Simulation summary

[r²SCAN+rVV10] Cs3Y2ScS6 [C2/m]: n(Cs 5p) per atom summed over filled states = 5.9, Cs 5p-band center vs. VBM (occupied states) = -8.13 eV, n(Y 4d) per atom summed over filled states = 1.7, n(Sc 3d) per atom summed over filled states = 1.5, n(S 3p) per atom summed over filled states = 5.0, S 3p-band center vs. VBM (occupied states) = -1.48 eV
[r2SCAN] La-Ni-Hg compound La4Ni2Hg3 [P2/m, monoclinic]: n(La 5d) per atom summed over filled states = 2.5, lanthanum 5d band centre (filled states only, Fermi level at zero) = -1.91 eV, n(La 4f) per atom summed over filled states = 0.2, lanthanum 4f band centre (filled states only, Fermi level at zero) = -1.41 eV, n(Ni 3d) per atom summed over filled states = 8.9, nickel 3d band centre (filled states only, Fermi level at zero) = -1.92 eV
[r²SCAN+rVV10] CdZn4Te4S [Imm2, orthorhombic]: n(Cd 4d) per atom summed over filled states = 10, Cd 4d-band center vs. VBM (occupied states) = -8.52 eV, n(Zn 3d) per atom summed over filled states = 10, Zn 3d-band center vs. VBM (occupied states) = -6.88 eV, n(Te 5s) per atom summed over filled states = 1.9, Te 5s-band center vs. VBM (occupied states) = -11.15 eV
[r2SCAN] La2ScGaO6 [P21/c]: n(Ga 4s) per atom summed over filled states = 0.5, Ga 4s-band center vs. VBM (occupied states) = -5.41 eV, n(Ga 4p) per atom summed over filled states = 0.7, Ga 4p-band center vs. VBM (occupied states) = -3.33 eV, n(O 2p) per atom summed over filled states = 4.9, O 2p-band center vs. VBM (occupied states) = -1.71 eV
[r²SCAN+rVV10] Tl3Sc2VSe6 (thallium scandium vanadium selenide) [C2/m, monoclinic]: n(Tl 6s) per atom summed over filled states = 1.8, thallium 6s band centre (filled states only, Fermi level at zero) = -5.22 eV, n(Tl 6p) per atom summed over filled states = 1.0, n(Sc 3d) per atom summed over filled states = 1.6, n(V 3d) per atom summed over filled states = 3.6, vanadium 3d band centre (filled states only, Fermi level at zero) = -1.87 eV
[r²SCAN+rVV10] C2H10F7N2Ta [C2/c, monoclinic]: n(N 2p) per atom summed over filled states = 4.1, N 2p-band center vs. VBM (occupied states) = -5.44 eV, n(H 1s) per atom summed over filled states = 0.6, H 1s-band center vs. VBM (occupied states) = -4.82 eV, n(Ta 5d) per atom summed over filled states = 2.0, Ta 5d-band center vs. VBM (occupied states) = -3.58 eV
[r²SCAN+rVV10] Ag4CuSe4 (silver copper selenide) [P1, triclinic]: n(Ag 4d) per atom summed over filled states = 9.7, silver 4d band centre (filled states only, Fermi level at zero) = -4.22 eV, n(Cu 3d) per atom summed over filled states = 9.6, copper 3d band centre (filled states only, Fermi level at zero) = -3.14 eV, n(Se 4p) per atom summed over filled states = 4.7, selenium 4p band centre (filled states only, Fermi level at zero) = -3.22 eV
[r²SCAN+U] Mn2TiSnO6 (manganese titanium tin oxide) [R3, rhombohedral]: n(Sn 5p) per atom summed over filled states = 0.9, Sn 5p-band center vs. VBM (occupied states) = -5.28 eV, n(O 2p) per atom summed over filled states = 5.1, O 2p-band center vs. VBM (occupied states) = -3.55 eV
[r²SCAN+rVV10] Ba2SnSe3F2 [Pnma, orthorhombic]: n(Ba 5p) per atom summed over filled states = 6.0, Ba 5p-band center vs. VBM (occupied states) = -11.47 eV, n(Sn 5s) per atom summed over filled states = 1.2, Sn 5s-band center vs. VBM (occupied states) = -7.64 eV, n(Sn 5p) per atom summed over filled states = 1.7, Sn 5p-band center vs. VBM (occupied states) = -3.00 eV
[r²SCAN+U] La4Co3RuO12 (lanthanum cobalt ruthenium oxide) [P-1, triclinic]: n(Ru 4d) per atom summed over filled states = 5.6, Ru 4d-band center vs. VBM (occupied states) = -4.49 eV, n(O 2p) per atom summed over filled states = 4.9, O 2p-band center vs. VBM (occupied states) = -2.96 eV
[r²SCAN+U] NaMgPuCl6 [P-31c]: n(Pu 6d) per atom summed over filled states = 1.8, n(Pu 5f) per atom summed over filled states = 5.2, Pu 5f-band center vs. VBM (occupied states) = -0.56 eV, n(Cl 3p) per atom summed over filled states = 5.5, Cl 3p-band center vs. VBM (occupied states) = -2.81 eV
[r²SCAN+rVV10] K4Ag2AsP [Amm2, orthorhombic]: n(K 3p) per atom summed over filled states = 6.0, K 3p-band center vs. VBM (occupied states) = -14.54 eV, n(Ag 4d) per atom summed over filled states = 9.8, Ag 4d-band center vs. VBM (occupied states) = -4.08 eV, n(As 4s) per atom summed over filled states = 1.7, As 4s-band center vs. VBM (occupied states) = -9.59 eV
[r²SCAN+rVV10] RbAlThS4 (rubidium aluminum thorium sulfide) [P2_1/m, monoclinic]: n(Rb 4p) per atom summed over filled states = 6.0, Rb 4p-band center vs. VBM (occupied states) = -10.05 eV, n(Al 3p) per atom summed over filled states = 1.6, n(Th 6d) per atom summed over filled states = 2.2, n(Th 5f) per atom summed over filled states = 0.6, Th 5f-band center vs. VBM (occupied states) = -1.54 eV
[r²SCAN+rVV10] struvite-type KMgAsO4·6H2O: n(K 3p) per atom summed over filled states = 6.0, K 3p-band center vs. VBM (occupied states) = -11.44 eV, n(H 1s) per atom summed over filled states = 0.4, H 1s-band center vs. VBM (occupied states) = -6.43 eV, n(As 4s) per atom summed over filled states = 0.5, As 4s-band center vs. VBM (occupied states) = -7.63 eV
[r²SCAN+rVV10] Ba6PoSe5 [C2/m]: n(Ba 5p) per atom summed over filled states = 6.0, Ba 5p-band center vs. VBM (occupied states) = -12.25 eV, n(Po 6p) per atom summed over filled states = 5.4, Po 6p-band center vs. VBM (occupied states) = -0.61 eV, n(Se 4p) per atom summed over filled states = 5.5, Se 4p-band center vs. VBM (occupied states) = -1.09 eV
[r²SCAN+rVV10] C11H7Cl3N2O [P-1]: n(C 2p) per atom summed over filled states = 2.6, C 2p-band center vs. VBM (occupied states) = -5.25 eV, n(H 1s) per atom summed over filled states = 0.7, H 1s-band center vs. VBM (occupied states) = -6.49 eV, n(O 2p) per atom summed over filled states = 4.6, O 2p-band center vs. VBM (occupied states) = -3.39 eV
[r2SCAN] Zr-Ru-Cu compound Zr3Ru2Cu [P4/mmm, tetragonal]: n(Zr 4d) per atom summed over filled states = 3.0, zirconium 4d band centre (filled states only, Fermi level at zero) = -2.57 eV, n(Ru 4d) per atom summed over filled states = 7.4, ruthenium 4d band centre (filled states only, Fermi level at zero) = -2.72 eV, n(Cu 3d) per atom summed over filled states = 9.6, copper 3d band centre (filled states only, Fermi level at zero) = -3.34 eV
[r2SCAN] Zn-Ga-Al compound Zn3Ga2Al3 [Cmcm, orthorhombic]: n(Al 3p) per atom summed over filled states = 2.4, aluminum 3p band centre (filled states only, Fermi level at zero) = -4.25 eV
[r2SCAN] Ca-Pt-Cu-Ga compound Ca2Pt4CuGa3 [P-4m2, tetragonal]: n(Ga 4p) per atom summed over filled states = 2.4, gallium 4p band centre (filled states only, Fermi level at zero) = -3.58 eV
[r²SCAN+rVV10] GaGeBr5 [Cc, monoclinic]: n(Ga 4s) per atom summed over filled states = 1.0, Ga 4s-band center vs. VBM (occupied states) = -7.69 eV, n(Ga 4p) per atom summed over filled states = 1.6, n(Ge 4s) per atom summed over filled states = 1.9, Ge 4s-band center vs. VBM (occupied states) = -6.00 eV, n(Ge 4p) per atom summed over filled states = 1.7
[r²SCAN+U] RbCrMoF6 (rubidium chromium molybdenum fluoride) [C2/c, monoclinic]: n(F 2p) per atom summed over filled states = 5.7, F 2p-band center vs. VBM (occupied states) = -6.02 eV
[r²SCAN+U] Ba2Cu3O4Cl2 [I4/mmm, tetragonal]: n(Ba 5p) per atom summed over filled states = 5.9, Ba 5p-band center vs. VBM (occupied states) = -12.12 eV, n(Cu 3d) per atom summed over filled states = 9.2, Cu 3d-band center vs. VBM (occupied states) = -4.29 eV, n(O 2p) per atom summed over filled states = 5.2, O 2p-band center vs. VBM (occupied states) = -3.29 eV
[r²SCAN+rVV10] Ba6Pd2Ge (barium palladium germanide) [Fmmm, orthorhombic]: n(Ge 4p) per atom summed over filled states = 4.2, germanium 4p band centre (filled states only, Fermi level at zero) = -1.22 eV
[r²SCAN+rVV10] KTl2IrBr8 [P2/m]: n(K 3p) per atom summed over filled states = 6.0, potassium 3p band centre (filled states only, Fermi level at zero) = -13.16 eV, n(Tl 6s) per atom summed over filled states = 1.7, thallium 6s band centre (filled states only, Fermi level at zero) = -4.60 eV, n(Tl 6p) per atom summed over filled states = 1.1, n(Ir 5d) per atom summed over filled states = 7.5
[r2SCAN] ScRu4Ge3 (scandium ruthenium germanide) [I4/mmm, tetragonal]: n(Sc 3d) per atom summed over filled states = 1.9, scandium 3d band centre (filled states only, Fermi level at zero) = -2.71 eV, n(Ru 4d) per atom summed over filled states = 7.5, ruthenium 4d band centre (filled states only, Fermi level at zero) = -2.55 eV, n(Ge 4s) per atom summed over filled states = 1.3, germanium 4s band centre (filled states only, Fermi level at zero) = -9.92 eV
[r²SCAN+rVV10] C14H18Cl2HgN2 [P-4b2]: n(C 2p) per atom summed over filled states = 2.9, C 2p-band center vs. VBM (occupied states) = -4.98 eV, n(Cl 3p) per atom summed over filled states = 5.7, Cl 3p-band center vs. VBM (occupied states) = -1.32 eV
[r2SCAN] Mg-Ag-Sn compound Mg8AgSn2 [C2/m, monoclinic]: n(Ag 4d) per atom summed over filled states = 9.9, silver 4d band centre (filled states only, Fermi level at zero) = -5.66 eV, n(Sn 5s) per atom summed over filled states = 1.8, tin 5s band centre (filled states only, Fermi level at zero) = -7.83 eV, n(Sn 5p) per atom summed over filled states = 4.4, tin 5p band centre (filled states only, Fermi level at zero) = -2.88 eV
[r²SCAN+rVV10] Cr4VTe8 (chromium vanadium telluride) [P-3m1, trigonal]: n(Te 5p) per atom summed over filled states = 4.4, tellurium 5p band centre (filled states only, Fermi level at zero) = -2.77 eV
[r2SCAN] FeInUS3 (iron indium uranium sulfide) [Cmcm, orthorhombic]: n(U 5f) per atom summed over filled states = 2.9, uranium 5f band centre (filled states only, Fermi level at zero) = -1.05 eV, n(S 3p) per atom summed over filled states = 4.5, sulfur 3p band centre (filled states only, Fermi level at zero) = -3.96 eV
[r²SCAN+U] Zn3Co2Al4O12 [C2/m]: n(O 2p) per atom summed over filled states = 5.2, O 2p-band center vs. VBM (occupied states) = -3.00 eV
[r2SCAN] DyMnB4 (dysprosium manganese boride) [Pbam, orthorhombic]: n(Dy 5d) per atom summed over filled states = 2.1, dysprosium 5d band centre (filled states only, Fermi level at zero) = -4.19 eV, n(Mn 3d) per atom summed over filled states = 5.6, manganese 3d band centre (filled states only, Fermi level at zero) = -2.72 eV, n(B 2p) per atom summed over filled states = 2.5, boron 2p band centre (filled states only, Fermi level at zero) = -4.54 eV
[r2SCAN] Co2FeGe (cobalt iron germanide) [P4/mmm, tetragonal]: n(Ge 4p) per atom summed over filled states = 3.1, germanium 4p band centre (filled states only, Fermi level at zero) = -5.08 eV